First-principles data

We ran HSE06 hybrid DFT on a (101)-oriented SnNa2O3 surface (space group #15) (top layer O, then Na2SnO, from the bulk band edges) and found that its surface ionization potential (IP) is 6.4 eV.
We ran r2SCAN meta-GGA on a (110)-oriented ordered Hg0.5Zn0.5S surface (space group #31) (slab thickness = 10.6 Å) and found that its surface ionization potential (IP) is 6.1 eV.
When a 2D slab of SnCu2Br6 (space group #148) (3L) is calculated with DFT-LDA, the surface ionization potential (IP) is 6.1 eV.
When the (0001) surface of KErTe2 (space group R-3m) (ending in half a plane of K over Te, from the bulk band edges) is calculated with r2SCAN+rVV10 (remark: 4f levels left out), the surface ionization potential (IP) is 1.9 eV.